formula, symmetry, theory, longest B bond length in the first coordination shell [Å]
manganese tetraboride, Immm, DFT (PBEsol), 2.174